Q: What does PET-OMAD-S (machine-learned potential) give for copper iron sulfide (CuFe2S3) in Pnma, no. 62?
A: The cell volume V is 350.4 Å³ and the number of formula units Z is 4.

Q: What does r²SCAN give for rubidium boride (RbB6) in Pm-3m, no. 221?
A: The cell volume V (7 atoms) is 77.42 Å³.

Task: estimate the GGA-PBEsol result for L12 Fe3Pt.
Answer: cell volume V (4 atoms) 49.49 Å³

Q: What does r²SCAN give for lanthanum beryllium hydride (LaBe2H7) in Pa-3, no. 205?
A: The cell volume V (40 atoms) is 372.0 Å³.

Task: estimate the r²SCAN result for lanthanum yttrium tin oxide (La2Y2Sn2O) in I4/mmm, no. 139.
Answer: cell volume V 379.8 Å³ and number of formula units Z 2

Task: estimate the rVV10 result for SnSTe in P63mc.
Answer: cell volume V (6 atoms) 166.4 Å³

Task: estimate the Stillinger-Weber (force field) result for Hg7S5Se2 in R3m, no. 160.
Answer: cell volume V (hexagonal axes, 42 atoms) 1089 Å³

Q: What does r²SCAN give for Ga4Se2Te3S in P1, no. 1?
A: The cell volume V (10 atoms) is 284.5 Å³.

Q: What does r2SCAN+rVV10 give for CHN5O3 in Cc, no. 9?
A: The cell volume V is 423.4 Å³ and the number of atoms in the cell is 40.

Q: What does r²SCAN give for cesium niobium sulfide (CsNb9S18) in P-6m2, no. 187?
A: The cell volume V (28 atoms) is 805.6 Å³ and the volume per atom is 28.77 Å³.

Task: estimate the B3LYP result for yttrium nickel germanide (YNiGe3) in Cmmm, no. 65.
Answer: cell volume V 372.4 Å³ and number of atoms in the cell 20

Task: estimate the GGA-PBE result for barium lanthanum cobalt sulfide (BaLa2CoS5) in I4/mcm, no. 140.
Answer: cell volume V (36 atoms) 862.6 Å³

Q: What does DFT-LDA give for hafnium titanium germanide (HfTiGe2) in Pmma, no. 51?
A: The cell volume V is 132.8 Å³ and the number of formula units Z is 2.

Task: estimate the r²SCAN result for the La-Mg-Ni compound La2MgNi2 in Cmmm, no. 65.
Answer: cell volume V 235.8 Å³ and number of formula units Z 2

Q: What does r²SCAN give for titanium bismuth ruthenium oxide (TiBi2RuO6) in R3, no. 146?
A: The cell volume V (hexagonal axes, 30 atoms) is 365.0 Å³ and the volume per atom is 12.17 Å³.

Task: estimate the PW91 result for the Mg-Au compound Mg5Au in R32, no. 155.
Answer: cell volume V (hexagonal axes) 366.6 Å³ and number of atoms in the cell 18